Simulation summary

HSE (33% exact exchange) defect and phase energies in mass action predicts that MgTe:Li,Al with 40% ZnTe ([Li] = 10^20.6 cm⁻³, [Al] = 10^20.5 cm⁻³, growth temperature 1000 °C, anion share 1) has a common logarithm of the solubility per cubic centimeter of 21.01 and a dopant supersaturation of -0.112 eV.
HSE (33% exact exchange) defect and phase energies in mass action predicts that GaAs–40% GaP solid solution with 10^16.87 cm⁻³ Be doping, grown at 770 °C (anion share 0.5) has a common logarithm of the solubility per cubic centimeter of 19.49 and a dopant supersaturation of -1.07 eV.